{"formula": "Ba3Au4Sb4", "sg": "C2/m", "xc": "r²SCAN+rVV10", "unit cell volume [Å³]": 636.0, "number of atoms in the cell": 22, "volume per atom [Å³]": 28.91}
{"formula": "ZrTiSi4", "sg": "F222", "xc": "PET-OMat-S (machine-learned potential)", "unit cell volume (24 atoms) [Å³]": 372.8}
{"formula": "SmTm", "sg": "Fd-3m", "xc": "r²SCAN", "unit cell volume (32 atoms) [Å³]": 1014, "volume per atom [Å³]": 31.69}
{"formula": "TaNb2Mo3", "sg": "Cmmm", "xc": "GGA-PBEsol", "cell volume [Å³]": 195.2, "number of atoms in the cell": 12}
{"formula": "Sc2HgIn", "sg": "Fm-3m", "xc": "AM05", "unit cell volume [Å³]": 343.0, "number of formula units Z": 4}
{"formula": "Cr3Ge", "sg": "Pm-3n", "xc": "GGA-PBEsol", "unit cell volume (8 atoms) [Å³]": 92.88}
{"formula": "SrMgPd", "sg": "Pnma", "xc": "r²SCAN", "volume of the unit cell [Å³]": 299.4, "number of formula units Z": 4}
{"formula": "InGaAl2Se6", "sg": "R3", "xc": "MACE-MPA-0 (machine-learned potential)", "unit cell volume (hexagonal axes) [Å³]": 678.7, "number of formula units Z": 3}
{"formula": "CuInAlGa3O8", "sg": "R3m", "xc": "r²SCAN", "unit-cell volume (hexagonal axes, Z = 3) [Å³]": 444.6, "volume per atom [Å³]": 10.59}
{"formula": "ordered Cd0.8Zn0.2S", "sg": "R3m", "xc": "Stillinger-Weber (force field)", "cell volume V (hexagonal axes) [Å³]": 710.9, "number of atoms in the cell": 30}
{"formula": "Ta2Cu3IrAl2", "sg": "P4mm", "xc": "r²SCAN", "cell volume [Å³]": 112.0, "number of atoms in the cell": 8}
{"formula": "TiGeO4", "sg": "I41/a", "xc": "SevenNet-0 (machine-learned potential)", "unit cell volume [Å³]": 237.5, "number of formula units Z": 4}
{"formula": "HfMo3", "sg": "Immm", "xc": "r²SCAN", "unit cell volume (Z = 2) [Å³]": 134.0}
{"formula": "barite-type BaCrO4", "xc": "GGA-PBE", "unit-cell volume [Å³]": 384.7, "number of formula units Z": 4, "volume per atom [Å³]": 16.03}
{"formula": "Pd2HfIn", "sg": "Fm-3m", "xc": "HSE", "cell volume (Z = 4) [Å³]": 281.3}
{"formula": "KBi", "sg": "Imma", "xc": "vdW-DF-cx", "volume of the conventional unit cell (8 atoms) [Å³]": 272.6}
{"formula": "SrSi2", "sg": "Pnma", "xc": "r²SCAN+rVV10", "unit cell volume [Å³]": 612.5, "number of atoms in the cell": 24}
{"formula": "ErBi2O4Br", "sg": "P4/mmm", "xc": "r²SCAN", "unit cell volume (Z = 1) [Å³]": 137.5, "volume per atom [Å³]": 17.19}
{"formula": "Pt2CuAl3", "sg": "P-3m1", "xc": "HSE", "unit cell volume [Å³]": 83.91, "number of atoms in the cell": 6}
{"formula": "Ca2YZn3", "sg": "P4/mmm", "xc": "PET-OMAD-S (machine-learned potential)", "volume of the unit cell (6 atoms) [Å³]": 137.6}
{"formula": "Y2ZnIn3", "sg": "Pmm2", "xc": "r²SCAN", "cell volume V [Å³]": 143.3, "number of formula units Z": 1}
{"formula": "FrKNaAs", "sg": "P-3m1", "xc": "r²SCAN+D3(BJ)+SOC", "remark": "doubtful: it relaxed to a cell whose proportions differ from the given one's by over 8%", "cell volume [Å³]": 300.0, "number of formula units Z": 2}
{"formula": "Li2MgGeSe4", "sg": "I-4", "xc": "WC", "volume of the conventional unit cell (Z = 2) [Å³]": 388.4}
{"formula": "Mn3Sn", "sg": "Pm-3n", "xc": "GGA-PBEsol", "remark": "not the ground state", "unit cell volume [Å³]": 104.7, "number of formula units Z": 2}
{"formula": "ScY2AlN4", "sg": "I-4", "xc": "DFT-LDA", "unit cell volume [Å³]": 231.9, "number of formula units Z": 2, "volume per atom [Å³]": 14.50}
{"formula": "Sc2O3", "sg": "C2/m", "xc": "GGA-PBEsol", "volume of the conventional unit cell (Z = 4) [Å³]": 237.1}
{"formula": "Ta3MoCr8", "sg": "P3m1", "xc": "r²SCAN", "cell volume (12 atoms) [Å³]": 162.0, "volume per atom [Å³]": 13.50}
{"formula": "ordered Zr0.75Ti0.25O2", "sg": "P1", "xc": "r²SCAN+rVV10", "unit cell volume (12 atoms) [Å³]": 136.3}
{"formula": "Tl2AuSn3S8", "sg": "R3m", "xc": "r²SCAN+rVV10", "unit cell volume (hexagonal axes) [Å³]": 1160, "number of atoms in the cell": 42}
{"formula": "In4N3Sb", "sg": "Pm", "xc": "r²SCAN", "unit cell volume [Å³]": 155.3, "number of formula units Z": 1}
{"formula": "ZnNi2O3(O2)", "sg": "C2/m", "xc": "r²SCAN", "conventional cell volume [Å³]": 339.5, "number of atoms in the cell": 32}
{"formula": "ZrSe", "sg": "Cmcm", "xc": "r²SCAN-L", "unit cell volume (8 atoms) [Å³]": 160.7}